{"formula": "RaSr₄Ti₅O₁₅", "sg": "P4/mmm, #123", "xc": "r²SCAN", "me* [m_e]": 0.73}
{"formula": "RbZnRhF₆", "sg": "Imma, #74", "xc": "r²SCAN", "me* [m_e]": 2.90}
{"formula": "Ga₃Al₄P₆As", "sg": "R3m, #160", "xc": "BEEF-vdW", "me* [m_e]": 0.37}
{"formula": "Li₆BiP", "sg": "R3̄m, #166", "xc": "r²SCAN", "me* [m_e]": 0.38}
{"formula": "Li₃DySe₃", "sg": "R3̄, #148", "xc": "r²SCAN", "me* [m_e]": 1.20}
{"formula": "C₂₈H₃₀O₂S₂", "sg": "P1̄, #2", "case": "at 2 GPa", "xc": "r2SCAN+D3(BJ)", "remark": "doubtful: the cell isn't fully relaxed", "me* [m_e]": 1.26}
{"formula": "Pb₂MgZn₃S₆", "sg": "Pm, #6", "xc": "r²SCAN", "me* [m_e]": 0.59}
{"formula": "SrCeCuSe₂S", "sg": "Cmcm, #63", "xc": "r2SCAN+rVV10", "me* [m_e]": 0.72}